Computed values

Ba2NiTiO5 in P4/mmm
functional: the Bethe-Salpeter equation (on r2SCAN's bands)
binding energy of the lowest singlet exciton by the Bethe-Salpeter equation: 0.682 eV
separation of the lowest singlet from the first that isn't dark: 682 meV
height of the lowest singlet exciton above the lowest triplet: 619.8 meV

MnSnO4 in I41md
functional: r2SCAN+U
energy of formation: -1.8 eV/atom

YRhGa3 in Pm-3m
functional: DFT-r2SCAN
elastic constant (C11): 179 GPa
elastic constant (C12): 83.0 GPa
elastic constant (C44): 67.4 GPa

Ni4Ga3Ge in R3
functional: DFT-r2SCAN
remark: metallic, and in good metals electrons carry most of the heat
electronic thermal conductivity by Wiedemann Franz at 300 K (PBEsol): 57 W/(m K)
bulk over shear modulus: 2.18
longitudinal sound speed: 5.50 km/s
transverse sound speed: 2.93 km/s
mean sound speed: 3.28 km/s
Debye temperature: 423 K
minimum lattice thermal conductivity: 1.2 W/(m K)